First-principles data

## ScAlAs2 (R3m)
PET-OMat-S (machine-learned potential) results
unit-cell volume (hexagonal axes): 313.6 Å³
number of atoms in the cell: 12

## RaGa2Se4 (Cccm)
r2SCAN+rVV10 results
unit-cell volume: 839.4 Å³
number of atoms in the cell: 28

## KVO3 (Pbcn)
DFT-r2SCAN results
unit-cell volume: 679.2 Å³
number of formula units Z: 8

## WSe3 (Pm-3m)
DFT-PBEsol results
unit-cell volume: 117.1 Å³
number of formula units Z: 1

## In4P3As (R-3m)
DFT-PBE results
unit-cell volume (hexagonal axes): 535.6 Å³
number of formula units Z: 3

## VZn2 (P6/mmm)
r2SCAN+D4 results
unit-cell volume (3 atoms): 42.45 Å³
volume per atom: 14.15 Å³

## NiAl2S4 (Imma)
DFT-r2SCAN results
unit-cell volume: 489.4 Å³
number of atoms in the cell: 28
volume per atom: 17.48 Å³

## Hf2ZrC2 (R-3m)
DFT-PBEsol results
unit-cell volume (hexagonal axes): 222.2 Å³
number of formula units Z: 3
volume per atom: 14.81 Å³

## Zr5Al2C3 (R-3m)
PET-OMAD-S (machine-learned potential) results
unit-cell volume (hexagonal axes): 484.1 Å³
number of formula units Z: 3

## Cd4S3Se (Cm)
PET-MAD-S 1.6 (machine-learned potential) results
unit-cell volume: 418.9 Å³
number of formula units Z: 2

## ZrRuNiGa (F-43m)
DFT-HSE06 results
unit-cell volume (Z = 4): 235.4 Å³
volume per atom: 14.71 Å³

## MgCdZn2Se4 (Pm)
MACE-MPA-0+D3(BJ) (machine-learned potential) results
unit-cell volume: 200.6 Å³
number of formula units Z: 1

## InAuO (Cmme)
PBE+D3(BJ) results
unit-cell volume: 245.6 Å³
number of atoms in the cell: 12

## alpha-MoO3 (Pnma)
r2SCAN+rVV10 results
unit-cell volume (16 atoms): 197.8 Å³

## Ba2ZrTiO6 (Fm-3m)
DFT-PBE results
unit-cell volume: 558.8 Å³
number of formula units Z: 4

## LiC2S2 (C2/m)
DFT-HSE06 results
unit-cell volume (20 atoms): 381.4 Å³

## cubic SrZrO3 (Pm-3m)
DFT-PBE results
unit-cell volume: 72.77 Å³
number of formula units Z: 1
volume per atom: 14.55 Å³

## Mo4Cr (P-1)
DFT-HSE06 results
unit-cell volume (5 atoms): 73.15 Å³

## Rb3Bi2ScSe6 (C2/m)
r2SCAN+rVV10 results
unit-cell volume: 723.6 Å³
number of atoms in the cell: 24

## MgZrIrIn (F-43m)
DFT (LDA) results
unit-cell volume (Z = 4): 276.0 Å³

## Ga3BP4 (P-4m2)
GFN1-xTB (tight binding) results
unit-cell volume (Z = 1): 158.3 Å³
volume per atom: 19.79 Å³

## Sc5MoN6 (C2/m)
DFT-r2SCAN results
unit-cell volume: 265.9 Å³
number of atoms in the cell: 24

## WVO4 (P21/c)
DFT-PBE results
unit-cell volume: 132.1 Å³
number of atoms in the cell: 12
volume per atom: 11.01 Å³

## Co2PdAl3 (P-3m1)
DFT (LDA) results
remark: doubtful
unit-cell volume (Z = 1): 71.53 Å³